{"compound": "BaMgO2", "space_group": "Cmcm, no. 63", "method": "r2SCAN", "volume of the conventional unit cell [Å³]": 251.5, "number of atoms in the cell": 16, "volume per atom [Å³]": 15.72}
{"compound": "CdGdPtGe2", "space_group": "F222, no. 22", "method": "HSE06", "volume of the conventional unit cell (20 atoms) [Å³]": 391.3}
{"compound": "Sb2S3", "space_group": "P2_1/m, no. 11", "method": "r2SCAN", "volume of the conventional unit cell [Å³]": 263.2, "number of formula units Z": 2}
{"compound": "Ho2ReO5", "space_group": "I4/m, no. 87", "method": "r2SCAN", "volume of the conventional unit cell [Å³]": 411.2, "number of atoms in the cell": 32}
{"compound": "rock-salt GeS", "method": "PBEsol", "volume of the conventional unit cell (Z = 4) [Å³]": 151.5}
{"compound": "CaPt3Ge", "space_group": "P4mm", "method": "r2SCAN", "volume of the conventional unit cell (5 atoms) [Å³]": 92.50}
{"compound": "La7NiPt4", "space_group": "Cm, no. 8", "method": "r2SCAN", "volume of the conventional unit cell (Z = 2) [Å³]": 699.1, "volume per atom [Å³]": 29.13}
{"compound": "PdNiAuIn", "space_group": "Pmmm, no. 47", "method": "rev-vdW-DF2", "volume of the conventional unit cell [Å³]": 62.80, "number of atoms in the cell": 4}
{"compound": "TaTi5C3", "space_group": "R3, no. 146", "method": "r2SCAN", "volume of the conventional unit cell (hexagonal axes) [Å³]": 359.2, "number of atoms in the cell": 27}
{"compound": "TiVCo2", "space_group": "P4/mmm, no. 123", "method": "r2SCAN", "volume of the conventional unit cell (4 atoms) [Å³]": 50.76}
{"compound": "defect chalcopyrite CdGa2Se4", "method": "r2SCAN", "volume of the conventional unit cell [Å³]": 365.5, "number of atoms in the cell": 14}
{"compound": "Au2Ga3", "space_group": "P6_3/mmc, no. 194", "method": "r2SCAN", "volume of the conventional unit cell (Z = 2) [Å³]": 187.8}